Calculated properties

| formula | space group | system | theory | result |
|---|---|---|---|---|
| Rh5TlAl4 | P4/mmm | +1.2% shear strain between [100] and [001] | PET-OMAD-S (machine-learned potential) | strain energy 0.392 meV/atom; shearing stress (τ) 0.748 GPa |
| Zr₂Pd₂InP | #122 | +2.25% biaxial strain in the (100) plane | PET-MAD-S 1.6 (machine-learned potential) | strain energy 8.732 meV/atom; ⟨σ_∥⟩ (tension positive) 3.162 GPa |
| TaFePtPd | I-4m2 | +2% biaxial strain in the (001) plane, other dimensions held | PET-OMat-S (machine-learned potential) | strain energy 15.53 meV/atom; ⟨σ_∥⟩ (tension positive) 8.456 GPa |
| vacancy-ordered double perovskite Rb₂SnCl₆ | - | -2% uniaxial strain along [001] | GGA-PBEsol | strain energy 0.478 meV/atom; applied uniaxial stress (σ > 0 for tension) -0.258 GPa |